Calculated properties

Mg₂Zn₃Se₅ (I4̄m2), (100) surface, 6.1 Å film by r²SCAN => surface energy 0.5 J/m²
VNiGe (P2₁/m), (001) surface, 6.7 Å film by LDA (remark: doubtful: it includes the strain energy of another functional's geometry) => surface energy 1.7 J/m²
Zr₂Ni₂GeSb (I4̄2d), (110) surface, 8.4 Å film by PBEsol => surface energy 1.8 J/m²
euclase (BeAlSiO₄(OH)), (001) surface, H-terminated, with O beneath by r²SCAN => surface energy 1.8 J/m²
MgSn₆Ge₇Te₁₄ (R3), (011̄2) surface by r2SCAN+rVV10 => surface energy 0.4 J/m²
Hf₆CoPd₂ (Amm2), (010) surface, 20.6 Å film by PBEsol => surface energy 1.6 J/m²
Sr4Zn3Al3Si17 (R3c), (0001) surface by r²SCAN => surface energy 0.8 J/m²
ScFe₂Si₂ (I4/mmm), (001) surface by r²SCAN => surface energy 2.0 J/m²
CdGa₄As₄Se (R3m), (112̄0) surface by r²SCAN => surface energy 0.6 J/m²
CaMn₂Nb₃O₉ (P3c1), (101̄4) surface by r²SCAN => surface energy 1.1 J/m²
Au₆InAl₂ (C2/c), (111) surface by r2SCAN+rVV10 => surface energy 1.1 J/m²
YSc₂O₄ (Cmcm), (023) surface by r²SCAN => surface energy 1.3 J/m²
CaLa₂Ag₃ (P4/mmm), (100) surface, terminated by a half layer of Ag, with CaLa₂ beneath by r²SCAN => surface energy 0.9 J/m²
Th2Al3Si (Pmm2), (102) surface by r²SCAN => surface energy 1.1 J/m²
AuCrS2 (R-3m), (10-11) surface, ending in half a plane of Cr over S by r²SCAN => surface energy 1.0 J/m²
Nb₂Fe₃Al (P6₃/mmc), (101̄2) surface by r²SCAN => surface energy 2.7 J/m²